First-principles data

crystal; space group; method; result
Sc2YAlO6; R-3; GGA-PBEsol; "lowest optical phonon at the zone centre (negative if imaginary) 149.9 cm⁻¹; mean electronic relative permittivity 4.264; mean linear thermal expansion coefficient at 300 K 5.670 10⁻⁶/K; mean Grüneisen parameter at 300 K 0.955; heat capacity at constant pressure at 300 K 190.3 J/(mol K); entropy at 298.15 K 163.1 J/(mol K)"
Be2SnGeP4; I-4; GGA-PBEsol; "lowest optical phonon at the zone centre (negative if imaginary) 111.8 cm⁻¹; mean linear thermal expansion coefficient at 300 K 4.490 10⁻⁶/K; mean Grüneisen parameter at 300 K 0.618; heat capacity at constant pressure at 300 K 160.96 J/(mol K); entropy at 298.15 K 171.04 J/(mol K)"